DFT results

Q: What does PET-MAD-S 1.6 (machine-learned potential) give for Pb₈Se₃S₅ [No. 10]?
A: The unit cell volume is 444.9 Å³, the number of formula units Z is 1 and the volume per atom is 27.81 Å³.

Q: What does r2SCAN give for barium vanadium zinc fluoride (BaVZnF₆) [No. 149]?
A: The unit cell volume (Z = 1) is 142.6 Å³ and the volume per atom is 15.84 Å³.